Simulation summary

compound & symmetry & method & remark & energy of mixing from CsRbTe and CsKTe in the F-43m structure [meV/atom] \\
\hline
Cs4KRb3Te4 & P-43m & HSE06 & doubtful: it includes the strain energy of another functional's geometry & 0.374 \\